First-principles data

Calculations on Ga2Ca2O5 (Ima2, no. 46) with r2SCAN yield an isochoric heat capacity (50 K) of 21.6 J/(mol K), an isochoric heat capacity (100 K) of 72.9 J/(mol K), an isochoric heat capacity (200 K) of 143.1 J/(mol K), an isochoric heat capacity (298 K) of 177.3 J/(mol K), an isochoric heat capacity (600 K) of 209.7 J/(mol K) and an isochoric heat capacity (1000 K) of 218.7 J/(mol K).

Calculations on Pd2ZrMg (Fm-3m, no. 225) with PBEsol+DMFT yield an electronic heat capacity coefficient γ of 5.636 mJ/(mol K²).

With r2SCAN, we obtain for Nb6PtAl (Pm-3) an energy above hull of 16 meV/atom, a cohesive energy of 6.34 eV/atom, a states at Fermi level of 1.33 per eV per atom, an unenhanced Sommerfeld coefficient of 25.04 mJ/(mol K²), a density of 9.34 g/cm³ and a formation energy with spin-orbit coupling of -0.366 eV/atom.

Calculations on InPtPdLa (P6_3mc, no. 186) with r2SCAN yield an energy above hull of 10 meV/atom, a cohesive energy of 4.98 eV/atom, a states at Fermi level of 0.49 per eV per atom, an unenhanced Sommerfeld coefficient of 4.64 mJ/(mol K²), a density of 10.45 g/cm³ and a formation energy with spin-orbit coupling of -0.938 eV/atom.

Calculations on Zn3Fe5 (Pmm2, no. 25) with r2SCAN yield an energy above hull of 46 meV/atom, a cohesive energy of 3.44 eV/atom, a states at Fermi level of 0.43 per eV per atom, an unenhanced Sommerfeld coefficient of 8.16 mJ/(mol K²) and a density of 7.88 g/cm³.

With PBEsol+DMFT, we obtain for RhMo (R-3m, no. 166) an electronic heat capacity coefficient γ of 4.788 mJ/(mol K²).

Calculations on 2H-niobium(IV) selenide (NbSe2) with r²SCAN+rVV10 yield a vibrational entropy (50 K) of 9.0 J/(mol K), a vibrational entropy (100 K) of 30.6 J/(mol K), a vibrational entropy (200 K) of 69.6 J/(mol K), a vibrational entropy (298 K) of 96.6 J/(mol K), a vibrational entropy (600 K) of 147.0 J/(mol K) and a vibrational entropy (1000 K) of 184.8 J/(mol K). In the lab, it shows a standard entropy of 103.5 J/(mol K) (298.15 K).

With r²SCAN+rVV10, harmonic, at constant volume, we obtain for SnCaAs (P4/nmm, no. 129) a harmonic heat capacity at 298 K by r2SCAN of 71.7 J/(mol K).

With PBEsol+DMFT, we obtain for CuPdO2 (R-3m, no. 166) an electronic heat capacity coefficient γ of 17.392 mJ/(mol K²).

With PBEsol+DMFT, we obtain for Ti2Se3 (R-3m, no. 166) (+1% uniaxial strain along [11-20]) an electronic heat capacity coefficient γ of 8.150 mJ/(mol K²).

With r²SCAN+rVV10, we obtain for glassy SiLaZrON (20.2 at.% Si, 11.2 at.% La, 7.4 at.% Zr, 39.8 at.% O and 21.4 at.% N) (remark: a learned potential made the glass) a vibrational entropy at 300 K of 2.08 k_B per atom and a zero-point energy of 84.7 meV/atom.

Calculations on Ga3Co2Mg (Cmcm, no. 63) with r2SCAN yield an energy above hull of 42 meV/atom, a cohesive energy of 3.45 eV/atom, a states at Fermi level of 0.51 per eV per atom, an unenhanced Sommerfeld coefficient of 7.14 mJ/(mol K²) and a density of 6.35 g/cm³.